DFT results

MnAlGe (space group Pnma, no. 62) | r2SCAN meta-GGA | occupation n_4p per Ge atom: 2.9 | occupied Ge 4p band center relative to the Fermi level: -4.24 eV
MgIn2VO6 (space group P1, no. 1) | r2SCAN+U | occupation n_5s per In atom: 0.5 | centroid of the occupied In 5s PDOS (E_VBM = 0): -5.98 eV | occupation n_5p per In atom: 0.7 | centroid of the occupied In 5p PDOS (E_VBM = 0): -4.40 eV | occupation n_3d per V atom: 2.9 | centroid of the occupied V 3d PDOS (E_VBM = 0): -3.43 eV
Rb2BaMo2O8 (space group R-3m, no. 166) | r2SCAN meta-GGA | occupation n_2p per O atom: 4.9 | centroid of the occupied O 2p PDOS (E_VBM = 0): -1.32 eV
BaBiF7 (space group P2_1/c, no. 14) | r2SCAN meta-GGA | occupation n_2p per F atom: 5.6 | centroid of the occupied F 2p PDOS (E_VBM = 0): -1.49 eV